Calculated properties

FrCrVF₆ [Imma]
functional: r²SCAN+U
spin polarisation of the current: 100 %